CaHg3O2 [C2/m] | DFT-r2SCAN | unit-cell volume (12 atoms) 229.7 Å³
WMoN2 [C2/c] | PET-MAD-S 1.6 (machine-learned potential) (remark: doubtful: the cells may differ in a second way, such as a distortion that only some of them made, so their differences needn't come from the stated change) | unit-cell volume 319.6 Å³ | number of formula units Z 8 | volume per atom 9.987 Å³